{"formula": "(010) wurtz-kesterite Ag₂FeS₄Si surface", "case": "outermost layer S, subsurface AgFeS", "xc": "r²SCAN", "magnetic moment within the atomic spheres of the uppermost Fe atoms [Bohr magnetons]": 3.25}
{"formula": "trigonal AgCrF₆Mg", "sg": "#163", "xc": "r2SCAN+U", "energy above the hull (EAH) [meV atom⁻¹]": 32, "crystallographic density D_x [g/cc]": 4.08}
{"formula": "Ag2HgSnSe4", "sg": "I-42m", "case": "(001) surface", "xc": "r²SCAN", "remark": "on (001), next to Ag and Se", "r2SCAN activation energy for H₂ dissociation from the gas phase [eV]": 1.693, "final-state energy for H₂ dissociation onto adjacent sites (r2SCAN) [eV]": 1.60, "r2SCAN transition-state energy for H₂ dissociation [eV]": 1.69}
{"formula": "orthorhombic Mn₃Po₄Tc", "sg": "#50", "xc": "r2SCAN+rVV10", "total magnetic moment per atom [μ_B/atom]": 0.00}
{"formula": "rhombohedral PS₃Se₄Y₈", "sg": "#166", "xc": "r²SCAN", "perceptual lightness L*": 77, "CIELAB a*": 3, "CIE b*": 49, "C*": 49}
{"formula": "NbW6Mo", "sg": "P4/mmm", "xc": "r²SCAN", "superconducting transition temperature for μ* = 0.10 [K]": 0.00, "superconducting transition temperature for μ* = 0.16 [K]": 0.00}
{"formula": "monoclinic Ca₂PdZn", "sg": "#11", "xc": "r²SCAN", "formation enthalpy [eV atom⁻¹]": -0.52}
{"formula": "LiAgS", "sg": "Fddd", "xc": "r2SCAN shifted to the HSE06 gap", "refractive index in the long-wavelength limit": 2.34, "clamped-ion dielectric permittivity ε(∞)": 5.50, "index of refraction at 589 nm": 2.50, "optical birefringence (λ → ∞)": 0.049, "birefringence value (Δn) at λ = 589 nm": 0.089, "direct absorption onset at α = 1 μm⁻¹ [eV]": 2.77}
{"formula": "tetragonal GaGe₂Y", "sg": "#123", "xc": "PBEsol", "N(E) within ~0.2 eV of E_F [states/eV per atom]": 0.358, "G_VRH [GPa]": 37.25, "Hill-averaged Young's modulus [GPa]": 96.86, "C11 [GPa]": 119.8, "C12 [GPa]": 60.61, "C13 [GPa]": 64.12}
{"formula": "monoclinic strontium metavanadate (SrV₂O₆)", "sg": "#12", "case": "Y substitutional on Sr, substituted fraction x = 1/6", "xc": "r²SCAN", "energy of substitution [eV]": -1.28}
{"formula": "hexagonal CuInN₂Ti₄", "sg": "#187", "xc": "r²SCAN", "mean Bader basin volume V_Bader of Ti [Å^3]": 10.0, "mean Bader basin volume V_Bader of Cu [Å^3]": 19.6, "mean Bader basin volume V_Bader of In [Å^3]": 24.0, "mean Bader basin volume V_Bader of N [Å^3]": 11.5}
{"formula": "monoclinic Ba₄NiO₃₀Ta₁₀", "sg": "#5", "xc": "r2SCAN+U", "energy above the hull (EAH) [meV atom⁻¹]": 25, "crystallographic density D_x [g/cc]": 7.95, "DFT+SOC formation energy [eV atom⁻¹]": -3.236}
{"formula": "α-sodium aluminate", "xc": "PBEsol", "calculated bandgap [eV]": 4.90}
{"formula": "amorphous Hf52Ta48 oxide", "xc": "r2SCAN+rVV10", "remark": "a learned potential made the glass", "mass density ρ_m [g/cc]": 8.72}
{"formula": "triclinic Cu₂O₁₃W₄", "sg": "#1", "case": "element: Cu, temperature: 600, vacancies: 0", "xc": "PET-MAD corrected by r2SCAN, by classical dynamics", "remark": "an upper limit", "log₁₀ D*_Cu (600 K, perfect crystal, MD with DFT-corrected potential, value or upper limit) [cm²/s]": -5.89, "log10 partial ionic conductivity of copper at 600 K with no defects introduced (DFT-corrected force-field MD, value or upper bound) [S/cm]": -1.13}
{"formula": "silicon-boron glass (20 at.% Si and 80 at.% B, 2.431 g/cc)", "xc": "r2SCAN+rVV10", "remark": "a learned potential made the glass", "modulus of elasticity [GPa]": 261.162, "mean coordination number": 5.483, "mean bond length [angstrom]": 1.882, "ΔE_form [eV atom⁻¹]": 0.271, "pressure (−Tr(σ)/3) [GPa]": -2.116}
{"formula": "rhombohedral C₅ScTa₄", "sg": "#166", "xc": "r²SCAN", "bare Drude plasma energy [eV]": 5.40, "lowest of the three principal unscreened plasma energies [eV]": 5.16, "energy of the lowest-lying plasmon [eV]": 23.01, "negative of the ratio of the real to the imaginary part of the permittivity at 633 nm": 0.14, "solar absorptance α_s (opaque) [%]": 42, "visible light transmittance of a 10 nm film [%]": 46}
{"formula": "monoclinic CGa₂Mn₂Sc₂", "sg": "#12", "xc": "r²SCAN", "logarithmic volume derivative of the magnetic moment": 1.15, "bulk modulus (K) [GPa]": 91.7}
{"formula": "R-3m KHoS2(10-14) on P21/c As2Se3(010)", "xc": "r2SCAN+rVV10", "W_sep [J/m²]": 0.385, "shortest film–substrate distance [angstrom]": 3.15, "interface dipole [eV]": -0.433}
{"formula": "monticellite (calcium magnesium orthosilicate)", "case": "free holes", "xc": "HSE06 with spin–orbit coupling", "thermopower at 300 K for a doping level of 1e+18 cm⁻³ [uV/K]": 736, "thermopower at 300 K for a doping level of 1e+19 cm⁻³ [uV/K]": 538, "thermopower at 300 K for a doping level of 1e+20 cm⁻³ [uV/K]": 342, "thermopower at 300 K for a doping level of 1e+21 cm⁻³ [uV/K]": 160}
{"formula": "tetragonal Al₄GaP₅", "sg": "#119", "xc": "r²SCAN", "formation enthalpy [eV atom⁻¹]": -0.70}
{"formula": "Pb(OH)At", "sg": "Pnma", "xc": "r²SCAN", "formation enthalpy [eV atom⁻¹]": -0.97}
{"formula": "Cr(110) on Ta-ended Ta2AlC(0001) (211 MAX structure)", "xc": "r2SCAN+rVV10", "W_sep [J/m²]": 4.64, "effective work of adhesion min(W_sep, 2γ_metal) [J/m²]": 4.64, "equilibrium interfacial distance d_0 [angstrom]": 2.39}
{"formula": "rhombohedral bismuth ferrite (BiFeO₃)", "sg": "#160", "xc": "r2SCAN+U", "formation enthalpy [eV atom⁻¹]": -1.51}